At the r2SCAN+rVV10 level, K3Y3SnS8 (R-3m) shows an E_above_hull of 25 meV atom⁻¹, an atomisation energy per atom of 4.77 eV/atom, a mass density of 3.15 g/cc and an E_form (SOC) of -1.842 eV/atom.
According to r2SCAN meta-GGA, K2SO3 (P-3m1) has an E_above_hull of 86 meV atom⁻¹, an atomisation energy per atom of 4.06 eV/atom and a mass density of 2.47 g/cc.
At the r2SCAN meta-GGA level, Ca4NH5 (Immm) shows an E_above_hull of 52 meV atom⁻¹, an atomisation energy per atom of 3.21 eV/atom and a mass density of 1.98 g/cc.
According to r2SCAN+rVV10, C12H42Cl14N6Pb (P-1) has an E_above_hull of 84 meV atom⁻¹, an atomisation energy per atom of 3.68 eV/atom, a mass density of 1.94 g/cc and an E_form (SOC) of -0.464 eV/atom.
At the r2SCAN+U+rVV10 level, Na2AgNiBr6 (P1) shows an E_above_hull of 71 meV atom⁻¹ and a mass density of 4.42 g/cc.
At the r2SCAN meta-GGA level, RbCrP2O5S2 (C2) shows an E_above_hull of 46 meV atom⁻¹, an atomisation energy per atom of 4.77 eV/atom and a mass density of 2.71 g/cc.
According to r2SCAN meta-GGA, Fr4TlF5 (I4) has an E_above_hull of 13 meV atom⁻¹, a mass density of 7.14 g/cc and an E_form (SOC) of -2.563 eV/atom.
At the r2SCAN meta-GGA level, NaAgC2 (P4/mmm) shows an E_above_hull of 396 meV atom⁻¹, an atomisation energy per atom of 4.43 eV/atom and a mass density of 3.50 g/cc.